ScHgKS3 (P21/m, No. 11), gap: HSE06, wavelength: 589, thickness: 500 by an independent-particle absorption spectrum (r2SCAN+rVV10, shifted to HSE06's gap) (remark: on HSE06's gap) → absorption coefficient at 589 nm 0.00 per μm, limiting solar efficiency of a film 500 nm thick 2.1 %, refractive index at 589 nm 2.47, birefringence at 589 nm 0.565, Abbe number 11.3
InCsTe2 (I4/mcm, No. 140), gap: HSE06, wavelength: 589, thickness: 500 by an independent-particle absorption spectrum (r2SCAN+rVV10, shifted to HSE06's gap) (remark: on HSE06's gap) → absorption coefficient at 589 nm 0.00 per μm, limiting solar efficiency of a film 500 nm thick 5.8 %, refractive index at 589 nm 2.76, birefringence at 589 nm 0.302
Rb2Sn2S5 (Cmcm) by r2SCAN+rVV10 with independent particles and HSE06's gap → absorption coefficient at 589 nm 0.00 per μm